First-principles data

Within r²SCAN with HSE06 band edges, Te vacancy in wurtzite BeTe (P63mc) (in the growth that favours it most) (remark: further charges may be stable) is found to have a formation energy (charge +2, Fermi level at VBM) of 1.54 eV, a formation energy (charge +1, Fermi level at VBM) of 2.63 eV, a formation energy (charge 0, Fermi level at VBM) of 3.90 eV, a formation energy (charge -1, Fermi level at VBM) of 5.91 eV and a formation energy (charge -2, Fermi level at VBM) of 7.87 eV.
Within r²SCAN+rVV10, BaLaCu2Sb2 (barium lanthanum copper antimonide) (P-3m1, trigonal) is found to have an average Bader volume of Ba of 28.6 Å^3, an average Bader volume of La of 23.2 Å^3, an average Bader volume of Cu of 19.4 Å^3 and an average Bader volume of Sb of 34.4 Å^3.
InSe2 (C2/m) was studied in r²SCAN+rVV10, where its B/G ratio equals 2.29, its vl equals 3.04 km/s, its transverse speed of sound equals 1.60 km/s, its Debye-averaged speed of sound equals 1.79 km/s, its Debye temp. equals 179 K and its glass limit of κ_lat equals 0.39 W/m·K.
Within r²SCAN with HSE06's shift, B0.44N0.3H0.18C0.08 glass (mass density 1.921 g cm⁻³) (remark: a learned potential made the glass; this method failed a lab check: refractive index) is found to have an index of refraction (n) for 633 nm light of 2.136.
Within r²SCAN, the Sc-Ti-Zn compound Sc2TiZn3 (P4/mmm, tetragonal) is found to have a plasma frequency ωp of 3.31 eV, a Fermi-surface rms average of vF of 3.75 ×10⁵ m/s, a λ × ρ0 of 17.6 ×10⁻¹⁶ Ω m², a min. plasma freq. of 3.00 eV, a maximum plasma frequency of 3.46 eV and a product of resistivity and electron mean free path along the most favourable axis of 16.5 ×10⁻¹⁶ Ω m².
Within r²SCAN with HSE06 band edges, H at an interstitial site in AgZn2InS4 (silver zinc indium sulfide) (I-42m, tetragonal) (at the chemical potential limit most favorable to the defect) is found to have a defect formation energy with EF halfway between the VBM and CBM of 1.32 eV.
Antisite Te on the Se sublattice in AgGaSeTe (Cc, monoclinic) (at the chemical potential limit most favorable to the defect) was studied in r²SCAN+rVV10 with HSE06 band edges, where its formation energy (charge +2, Fermi level at VBM) equals 0.92 eV, its formation energy (charge +1, Fermi level at VBM) equals 0.37 eV and its formation energy (charge 0, Fermi level at VBM) equals 0.03 eV.
Within mBEEF, the Y-Hf-Zr compound YHfZr2 (P4/mmm, tetragonal) is found to have a calculated band-gap energy of 0.00 eV.
PbMgHg2F8 (lead magnesium mercury fluoride) (P2/m, monoclinic) was studied in HSE06, where its calculated band-gap energy equals 3.82 eV.
Within HSE06, LiRuSi2O6 (R3) is found to have a ΔEf of -2.04 eV/atom.
cubic perovskite CsF3Yb was studied in r²SCAN, where its interband part of Im ε(ω) at a photon energy of 3 eV equals 0.71 and its interband part of Im ε(ω) at a photon energy of 5 eV equals 0.06.
As2Te5 (Fdd2, orthorhombic) was studied in the RPA on formation and cohesion (on r²SCAN's orbitals), where its RPA atomization energy per atom equals 2.30 eV/atom and its ΔEf^RPA equals 0.09 eV/atom.
K3LiCd2H8 (P-3m1) was studied in r²SCAN, where its ΔEf equals -0.23 eV/atom.
Zr6RuTe2 (P-62m) was studied in r²SCAN, where its ΔEf equals -0.66 eV/atom.
The (11-22) facet of BSi3Zr5 (P63/mcm, hexagonal) was studied in r²SCAN, where its surface energy σ equals 1.97 J m⁻².
Within r²SCAN, SrGa2S4 (strontium gallium sulfide) (I422, tetragonal) is found to have a calculated band-gap energy of 3.15 eV. Experiment gives SrGa2S4 (orthorhombic, Fddd) a band gap of 4.4 eV.
A Se substitutional on P in Ba3P6Si4 (P21/m, monoclinic) (lattice site 2e (0.1, 0.25, 0.41), growth environment where the defect forms most readily) was studied in r²SCAN with HSE06 band edges, where its formation energy (charge +1, Fermi level at VBM) equals 0.38 eV and its formation energy (charge 0, Fermi level at VBM) equals 1.46 eV.
A complex of a N substitutional on O and a Sr substitutional on La in rhombohedral AlLaO3 was studied in PBE0 (remark: N_O–Sr_La(+5) may not be converged), where its binding energy of the complex (energy cost of separating the pair) for N(O)⁺⁴ + Sr(La)⁺¹ -> (N(O)-Sr(La))⁺⁵ equals 1.29 eV.
NaTl3F6 (sodium thallium fluoride) (Fm-3m, cubic) was studied in r²SCAN with spin–orbit coupling, where its r²SCAN energy gap with spin-orbit interaction equals 3.98 eV.
PbSeTeZn (Cc, monoclinic) (constrained to the CdZnSeTe lattice) was studied in TPSSh, where its calculated minimum direct band gap equals 1.412 eV.
As2Ga4NSb (I-42m, tetragonal) was studied in PBEsol (remark: doubtful: the gap is so narrow that the bands may be inverted), where its harmonic average of the effective mass of holes over crystal directions equals 0.597 m_0.
the Rh-Pt compound RhPt8 (I4/mmm, tetragonal) was studied in r²SCAN, where its ΔEf equals 0.00 eV/atom.
Bi2N2Se3 (P-1) was studied in r²SCAN+rVV10, where its calculated smallest same-k valence-to-conduction gap with SOC equals 0.40 eV.
Within RPBE, the (110) facet of Mg-Ni-Ga compound MgNi2Ga (Fm-3m, cubic) is found to have a DFT (RPBE) adsorption energy for H* of -0.55 eV, a RPBE-calculated adsorption energy E_ads for CH3 of 1.00 eV and a difference in adsorption energy (H minus CH3) calculated with the RPBE functional of -1.55 eV.